Ba₃SnO (space group Pm3̄m), in the Sr₃SnO lattice by r2SCAN => lowest ω_opt(Γ) (< 0 if imaginary) 26.57 cm-1
BaPdAu₂ (space group R3̄m) by r2SCAN => lowest ω_opt(Γ) (< 0 if imaginary) 52.26 cm-1